PBEsol gives anti-Ruddlesden-Popper Na4OI2 a unit-cell volume (Z = 2) of 339.9 Å³ and a volume per atom of 24.28 Å³.
r2SCAN predicts that niobium zirconium nitride (NbZr3N4) (P-6m2, #187) has a unit-cell volume of 93.36 Å³ and a number of atoms in the cell of 8.
r2SCAN gives Pt2La2SiAs (P-3m1, #164) a cell volume V of 270.2 Å³, a number of atoms in the cell of 12 and a volume per atom of 22.52 Å³.
HISS predicts that TaV2SiC4 (P3m1) has a unit cell volume of 91.78 Å³ and a number of formula units Z of 1.
r2SCANh predicts that lithium bismuth oxide (LiBi3O6) (P2_1/c, #14) has a unit cell volume (20 atoms) of 270.4 Å³ and a volume per atom of 13.52 Å³.
r2SCAN predicts that Sr2CoGa2O7 (P-421m) has a unit-cell volume of 351.6 Å³, a number of formula units Z of 2 and a volume per atom of 14.65 Å³.
PBEsol predicts that OsPdP (F-43m) has a volume of the conventional unit cell (Z = 4) of 171.6 Å³ and a volume per atom of 14.30 Å³.
r2SCAN+rVV10 gives the Ag-Cd compound Ag5Cd3 (Cmmm, #65) a volume of the unit cell (16 atoms) of 287.4 Å³ and a volume per atom of 17.96 Å³.
AM05 predicts that manganese titanium fluoride (MnTiF6) (Fm-3m, #225) has a volume of the unit cell of 498.8 Å³, a number of atoms in the cell of 32 and a volume per atom of 15.59 Å³.
MS-PBEl gives Ba5Sb2P2 (Cc, #9) a unit cell volume of 1358 Å³ and a number of formula units Z of 4.
PBE predicts that the Ac-Sn compound Ac3Sn (Pm-3m, #221) has a unit cell volume (Z = 1) of 151.0 Å³.
r2SCAN predicts that sodium calcium neptunium fluoride (Na2CaNpF8) (I-4m2, #119) has a volume of the unit cell of 322.6 Å³ and a number of formula units Z of 2.